r2SCAN meta-GGA predicts that RuNiGaAl (Pmmm) has an E$_f$ of -0.59 eV per atom.
LAK gives RbCsI2O6 (Pm) (remark: doubtful: it includes the strain energy of another functional's geometry) an E$_f$ of -1.20 eV per atom.
r2SCAN meta-GGA predicts that Ca$_4$PdAu (No. 31) has an E$_f$ of -0.58 eV per atom.
DFT (PBEsol) gives K$_2$CaZrSe$_4$ (No. 10) an E$_f$ of -1.51 eV per atom.
rVV10 predicts that HgGaSSe (No. 160) has an E$_f$ of -0.18 eV per atom.
HSE06 hybrid DFT predicts that Nb$_4$AlSn (No. 97) has an E$_f$ of -0.10 eV per atom.
r²SCAN+rVV10 predicts that BaCeSe$_4$ (No. 12) has an E$_f$ of -1.78 eV per atom.
PBE+D3 predicts that tolbachite (CuCl$_2$) has an E$_f$ of -0.57 eV per atom. Measurements on CuCl2 (C2/m) find a formation enthalpy of -220 kJ/mol (298 K).